According to PBEsol, HgZn7S7Se (P3m1) has a formation energy from the elements of -0.70 eV atom⁻¹.